| Crystal | Symmetry | System | Method | Remark | Result |
|---|---|---|---|---|---|
| Ba3TiS5 | I4/mcm | - | r²SCAN+rVV10 shifted to the HSE06 gap | - | n(E ⊥ c) at 589 nm 2.55; index of refraction for c-polarized light (589 nm) 2.64 |
| Sr2InTaO6 | P21/c | O vacancy, site 4e at 0.33 0.23 0.04 | r²SCAN with HSE06 band edges | further charges may be stable | PL band width W(300 K) for hole capture by the +1 state 0.65 eV |
| Mg2Cd2SSe2Te | Amm2 | - | OFR2 | - | hole eff. mass (directional harmonic avg.) 0.389 m_0 |
| Zr2Pt2GaBi | I-42d | at 600 K | DFT (r2SCAN) | - | κ$_L$ along a in a single 100 nm grain 2.8 W/mK; single-grain lattice thermal conductivity κ$_l$ (b axis, 100 nm grain) 2.8 W/mK; lattice contribution to the thermal conductivity along c within one grain of size 100 nm 2.5 W/mK |
| BiAu$_5$Pd$_6$ | Immm | - | DFT (r2SCAN) | - | C$_{11}$ 199 GPa; C$_{12}$ 145 GPa; C$_{13}$ 115 GPa; C$_{22}$ 177 GPa; C$_{23}$ 148 GPa; C$_{33}$ 196 GPa |
| Eu$_6$PoO$_{12}$ | R$\bar{3}$ | - | DFT (r2SCAN) | - | per-atom electron population of the occupied O(2p) states 4.8; O 2p-band center vs. VBM (occupied states) -2.60 eV |
| CaB$_2$S$_4$ | Cc | - | DFT (r2SCAN) | - | rigidity modulus 19.8 GPa; Young's modulus 50.4 GPa; transverse contraction ratio 0.28; calculated density 2.37 g/cm^3; bulk modulus under hydrostatic loading 36.2 GPa; universal anisotropy index (5G_V/G$_R$ + K$_V$/K$_R$ − 6) 1.3 |
| GaAlIn2S4 | P1, #1 | at the lattice parameters of In2AlGaSe4 | PET-OMat-S (machine-learned potential) | without LO-TO splitting | highest-frequency Γ mode without LO–TO splitting 429 cm-1 |
| Au$_2$ZrSr | P4/mmm | - | hybrid DFT (HSE06) | - | lowest ω$_{opt}$(Γ) (< 0 if imaginary) 64.31 cm-1 |
| Ga$_2$Co$_2$Ge | P$\bar{3}$m1 | - | DFT (r2SCAN) | - | rigidity modulus 82 GPa; Young's modulus 210 GPa |
| SnRuCoSc | F$\bar{4}$3m | - | DFT (r2SCAN) | - | Fermi-level density of states 0.18 per eV per atom |
| Lu3Cu4Ge4 | Immm | - | DFT (r2SCAN) | - | electric field gradient V$_{zz}$ at Cu -1.72 ×10²¹ V/m²; EFG asymmetry (Cu) 0.72; Cu NQCC (absolute value) 9.14 MHz; highest ν$_{NQR}$(Cu) 4.95 MHz |
| ordered Hf$_{0.5}$Ti$_{0.5}$Au | C2/m | +3.6% [100] uniaxial strain | HISS | - | calculated bandgap energy 0.00 eV |
| V2RuN | P63/mmc | - | DFT (r2SCAN) | - | reflectance at 450 nm 69 %; reflectance at 550 nm 67 %; reflectance at 633 nm 65 %; reflectance at 650 nm 66 % |
| Y2Ru2Ir3B4 | Fmmm | - | DFT (r2SCAN) | - | Fermi-level density of states 0.53 per eV per atom |
| TaCoSi | Pnma | - | r²SCAN + spin-orbit coupling | The undoped crystal's own electrons and holes change the coefficient by 10 μV/K or more up to 10²¹ per cm³ at 300 K, up to 10²¹ at 600 K and up to 10²¹ at 900 K, and the second set's often at heavier doping and lower temperature too. Those values, of which some even have their sign reversed, hang on the overlap, and on giving electrons and holes the same relaxation time. HSE06 gives these bands no gap | undoped a-axis Seebeck coefficient at 300 K 26 uV/K; undoped a-axis Seebeck coefficient at 600 K 12 uV/K; undoped a-axis Seebeck coefficient at 900 K -11 uV/K; Seebeck coefficient along b at zero doping and T = 300 K 3 uV/K; Seebeck coefficient along b at zero doping and T = 600 K -8 uV/K; Seebeck coefficient along b at zero doping and T = 900 K -9 uV/K |
| ordered Mg$_{1.5}$Zn$_{1.5}$Au | Cmcm | - | DFT (r2SCAN) | - | density of states at the Fermi level with spin-orbit coupling 0.31 per eV per atom |
| Ca6Ge2ON | Fm-3m | - | DFT (r2SCAN) | - | nearest-neighbour Ca–N distance 2.35 angstrom; nearest-neighbour Ca–O distance 2.39 angstrom; nearest-neighbour Ca–Ge distance 3.36 angstrom |
| C$_5$H$_6$AgNO$_3$ | P2$_1$/c | - | r²SCAN+rVV10 | - | layer thickness between outermost atomic planes 8.04 angstrom; basal spacing of the crystal 6.44 angstrom; shortest interlayer contact 2.40 angstrom |
| CoLaGe$_2$Si | I4mm | - | hybrid DFT (HSE06) | doubtful: it includes the strain energy of another functional's geometry | formation enthalpy -0.54 eV atom⁻¹ |
| Nb$_2$CrO$_6$ | C2/c | - | r²SCAN+U | - | Pugh ratio (K/G) 3.54; longitudinal acoustic velocity 5.79 km s⁻¹; transverse sound velocity 2.62 km s⁻¹; mean sound velocity v$_m$ 2.96 km s⁻¹; Debye temperature (Θ$_D$) 373 K; minimum lattice thermal conductivity 1.1 W/mK |
| GaBiSr$_2$Te$_5$ | Cmc2$_1$ | - | r²SCAN+rVV10 | - | bulk modulus B 36 GPa |
| gillespite II (FeBaSi$_4$O$_{10}$) | - | absolute temperature 300 K | r²SCAN+U | - | median speed of heat-carrying phonons 2.0 km s⁻¹ |
| PbCs$_2$Br$_4$ | C2/m | ε$_{biax}$ = +1% in the (010) plane | DFT (r2SCAN) | - | cell parameter a 14.15 angstrom; lattice parameter b 4.594 angstrom; unit cell dimension c 9.698 angstrom; calculated density 4.598 g/cm^3; mean nearest-neighbor separation 3.232 angstrom; minimum first-shell distance around Pb 3.039 angstrom |